- Y2MoN4 (I4/mmm, tetragonal): r2SCAN magnetic moment 0.00 μB/formula unit
- Zr4FeIr3 (I4/mmm, tetragonal): HSE06 (remark: another spin order may be lower) magnetic moment 2.16 μB/formula unit
- Pd3Pt4Cu4 (R-3m): r2SCAN (remark: the magnetic order is undecided) magnetic moment 0.81 μB/formula unit
- Lu7BiTa8O32 (C2): r2SCANh magnetic moment 0.00 μB/formula unit